First-principles data

compound; symmetry; functional; result
TiNbO4(OH); Pnma; r2SCAN+rVV10; volume of the conventional unit cell (32 atoms) 408.3 Å³
C15 CaNi2; -; DFT-PBEsol; unit cell volume (24 atoms) 353.5 Å³
La2Ir3Ga; R-3m; DFT-PBEsol; "unit cell volume (hexagonal axes) 335.3 Å³; number of formula units Z 3"
Cd2SnSiN4; I-4; mBEEF; "cell volume 219.3 Å³; number of atoms in the cell 16"
Cs6InAs3; P21/m; DFT-PBE; "volume of the unit cell (20 atoms) 855.2 Å³; volume per atom 42.76 Å³"
Ni15Zn12Al2As2; C2/m; DFT-r2SCAN; volume of the conventional unit cell (62 atoms) 746.5 Å³
AgIn8; I4/mmm; DFT-r2SCAN; unit cell volume (Z = 2) 448.2 Å³
Hg2ZnS3; P3m1; Stillinger-Weber (force field); "conventional cell volume 139.2 Å³; number of atoms in the cell 6"
MgLi2SiTe4; I-42m; PET-OMat-S (machine-learned potential); "unit cell volume 493.1 Å³; number of formula units Z 2"
PbSn2Se3; Immm; DFT (LDA); "conventional cell volume (Z = 2) 316.2 Å³; volume per atom 26.35 Å³"
SrLuAgS3; Cmcm; DFT-PBEsol; "volume of the conventional unit cell 515.8 Å³; number of formula units Z 4"
Heusler GdPd2In; -; optB88-vdW+U; "conventional cell volume 319.7 Å³; number of atoms in the cell 16"
CaYPtGa; Amm2; DFT-r2SCAN; "unit cell volume 188.9 Å³; number of formula units Z 2"
Rb2BaSiSe4; I-42m; SG4; unit cell volume (Z = 2) 572.1 Å³
CuHgSI; Pna21; DFT-HSE06; "volume of the conventional unit cell 433.0 Å³; number of formula units Z 4; volume per atom 27.06 Å³"
Rb2Cu2ZrS4; C2/m; r2SCAN+rVV10; "cell volume V (Z = 2) 387.5 Å³; volume per atom 21.53 Å³"